## LiNbO3-type PbZnO3 (space group R3c)
r2SCAN shifted to the HSE06 gap results
refractive index perpendicular to the c axis at 589 nm: 2.76
n (E ∥ c, λ = 589 nm): 2.73

## C6H4CdN6O8Pb2 (space group C2/c)
r2SCAN+rVV10 shifted to the HSE06 gap results
index of refraction along b at a wavelength of 589 nm: 1.81
refractive index at 589 nm normal to the ab plane: 2.01
refractive index at 589 nm for light polarized along a: 2.07

## F16 Mn7 (space group R-3)
r2SCAN+U shifted to the HSE06 gap results
refractive index perpendicular to the c axis at 589 nm: 1.61
n (E ∥ c, λ = 589 nm): 2.62

## Br6 S2 Sn5 (space group C2/m)
r2SCAN+rVV10 shifted to the HSE06 gap results
index of refraction at 589 nm for light polarized 34° from the c-axis: 2.78
index of refraction along b at a wavelength of 589 nm: 2.92
n (λ = 589 nm, E at 24° to a): 2.94